Calculated properties

CdI2-type hafnium diselenide, scheme: MBD-FI, parts: layers; the tool for HSE06 with many-body dispersion; HSE06 interlayer binding energy without van der Waals correction -2.2 meV/Å²
half-Heusler ZrRhSb; r2SCAN; static k value 22
CsScS2O8 (#164); r2SCAN; minimum optical phonon frequency ω_min at the Γ point (imaginary modes negative) -80.85 cm^-1; average high-frequency dielectric constant 2.485; n∞ (orientational average) 1.576; signed birefringence (nε − nω) -0.038; vs lab value: CsScS2O8 (trigonal, anhydrous alum type, P321): refractive index = 1.558 (single crystal, at 589 nm, in the basal plane)
Fm-3m CaS (100) covered by Fm-3m HoTe (100); r²SCAN+rVV10 (remark: this method failed a lab check: work of separation); work per unit area to separate the interface into two free surfaces 0.339 J/m^2
Ba3WN4 (#61); r2SCAN; theoretical minimum direct band gap with spin-orbit coupling 2.25 eV
lead metatantalate (#12); HSE06; enthalpy of formation -2.6 eV per atom
La2GeN (#63); r2SCAN; ρλ product along the least favorable axis 83.8 ×10⁻¹⁶ Ω m²
UFeB4 (Pbam); r2SCAN; elastic stiffness constant C11 534 GPa; elastic stiffness constant C12 74.9 GPa; elastic stiffness constant C13 111 GPa; elastic stiffness constant C22 543 GPa; elastic stiffness constant C23 113 GPa; elastic stiffness constant C33 378 GPa
LaBiOTe2 (#129); r²SCAN+rVV10; convex hull distance ΔE_hull 66 meV/atom; cohesion energy 4.66 eV per atom; ρ 7.08 g cm⁻³; energy of formation including the spin-orbit interaction -1.705 eV per atom
Sc4Ru2ZnGa (R-3m), (11-20) surface, 6.9 Å film; HSE06; electronic DOS in a window of about ±0.2 eV centered on the Fermi energy 0.521 states/eV per atom
Li4MgCo3O8 (#12); r²SCAN+U; magnetic moment per atom 0.0 Bohr magnetons per atom
Fd-3m Ge (110) on an I-42d MgSiAs2 (110) substrate, lattice match 3; HSE06 (remark: this method missed its lab check); band offset VBM(film) − VBM(substrate) 1.04 eV; band offset CBM(film) − CBM(substrate) 0.00 eV
ErCdNpO6 (P42nm); r2SCAN; energy separation ΔE to the next valence band 0.00 eV
Fe2Co3Ir2 (#12); r2SCAN; Fe-site μ_spin magnitude (incl. SOC) 2.97 μ_B; Co-site μ_spin magnitude (incl. SOC) 1.98 μ_B; Ir-site μ_spin magnitude (incl. SOC) 0.33 μ_B; net spin magnetisation including spin-orbit coupling 12.00 μB per formula unit
VOI (#59); r²SCAN+U+rVV10; modulus of the oxygen nuclear quadrupole coupling e²Qq/h 0.985 MHz; highest O NQR frequency 0.279 MHz; EFG Vzz (I) -21.3 ×10²¹ V/m²; (Vxx − Vyy)/Vzz at the I site 0.22; modulus of the iodine nuclear quadrupole coupling e²Qq/h 355 MHz; highest I NQR frequency 105 MHz
NbP2NCl12 (#15); HSE06; theoretical direct band gap 3.62 eV; theoretical band gap including spin-orbit coupling 3.56 eV
Pb5Se3Te2 (Immm), at 1 GPa; LDA; theoretical band gap Eg 0.0 eV
AuNb2Te4 (#156); r²SCAN+rVV10; wavelength at the reflectance minimum 450 nm; reflectivity at the bottom of the spectral dip 38 %
ZnInAlS4 (I-4); r2SCAN (remark: signs depend on the cell's orientation); lattice contribution to the linear electro-optic coefficient r41 -0.94 pm/V; lattice contribution to the linear electro-optic coefficient r63 -0.48 pm/V; lattice contribution to the linear electro-optic coefficient r51 0.03 pm/V; lattice contribution to the linear electro-optic coefficient r13 0.07 pm/V
RuSe2 (Pa-3), at 300 K; r2SCAN; median mean free path of heat carriers 56 nm; v_median of heat-carrying phonons 2.9 km/s; median lifetime of heat-carrying phonons 19 ps
KZnScF6 (Imma); r2SCAN; me*[100] 0.61 m_0; me* along c 0.63 m_0; effective electron mass in the b direction 0.64 m_0
Zr6Pd5Au (#12); r2SCAN; density of states at the Fermi level 0.87 per eV per atom
Cs2CuF4 (#64); HSE06; size of the largest magnetic moment inside any copper atomic sphere 0.81 μ_B
KOsF6 (R-3); vdW-DF-cx; enthalpy of formation -2.3 eV per atom
Sc2Ni3 (#71); r2SCAN; partial DOS of Sc 3d states at EF per eV and Sc atom 0.95; partial DOS of Ni 3d states at EF per eV and Ni atom 0.83
Cs2LiTlCl6 (#225), +1.5% biaxial strain in the (001) plane, other dimensions held; AM05; strain energy 1.308 meV/atom; avg. in-plane stress (+ = tension) 0.523 GPa
InAlSb2 (#115); perturbation theory (r²SCAN); ε_inf specified in the AMSET settings 12.2
KSnO(PO4) (#33), Sn_K defect, site 4a at 0.13 0.78 0.26; r²SCAN with HSE06 band edges (remark: further charges may be stable); 300 K emission peak width (FWHM) for capture of a CBM electron by the +2 charge state 0.74 eV
Y4In3Te8 (#12); r²SCAN+rVV10; DOS at the Fermi level (SOC included) 0.47 per eV per atom
Sr2GaUO6 (#14); r²SCAN+U; EFG Vzz (Sr) -4.15 ×10²¹ V/m²; (Vxx − Vyy)/Vzz at the Sr site 0.55; modulus of the strontium nuclear quadrupole coupling e²Qq/h 30.6 MHz; highest Sr NQR frequency 4.97 MHz; EFG Vzz (Ga) 0.26 ×10²¹ V/m²; (Vxx − Vyy)/Vzz at the Ga site 0.68
Mn2VSbO6 (#14); r²SCAN+U; root-mean-square displacement of Mn along one axis at 298 K 0.082 angstrom; root-mean-square displacement of V along one axis at 298 K 0.059 angstrom; root-mean-square displacement of Sb along one axis at 298 K 0.054 angstrom; root-mean-square displacement of O along one axis at 298 K 0.081 angstrom
K3Ca2PtO6 (#12); r2SCAN; partial DOS of Ca 3d states at EF per eV and Ca atom 0.061; partial DOS of Pt 5d states at EF per eV and Pt atom 2.27; partial DOS of O 2p states at EF per eV and O atom 0.59